1. Tm2LaCs3Se6 (C2/m): r2SCAN+rVV10 volume 32 Å³/atom
2. Na2MgSnBr6 (R3): MACE-MPA-0 (machine-learned potential) lowest optical phonon at the zone centre (negative if imaginary) 47.23 cm⁻¹
3. sodium orthoniobate (C2/m): DFT (r2SCAN) highest phonon frequency 781 cm-1, mean phonon frequency 323 cm-1, Debye temperature of the mean phonon frequency 619 K, widest phonon gap 13 cm-1, zero point energy 60.0 meV/atom, isochoric specific heat at 298 K 0.708 J/(g K)
4. Ti3Ir/GaN(10-10) metal-semiconductor junction: DFT (r2SCAN) interface energy -0.13 J/m²
5. B2CSe (I-42d): mTASK hole mass (harmonic mean over directions) 0.304 m_e
6. filled skutterudite Fe4EuP12: DFT (r2SCAN) (remark: without LO-TO splitting) top optical phonon 420 cm-1
7. BeCs3F5 (I4/mcm): r2SCAN with spin–orbit coupling valence spin splitting 0.00 meV, valence spin splitting coefficient α 0.00 eV Å, conduction spin splitting 0.00 meV, conduction spin splitting coefficient α 0.00 eV Å
8. PtLa2Ge2 (C2/m): DFT (r2SCAN) states at Fermi level with spin-orbit coupling 0.37 per eV per atom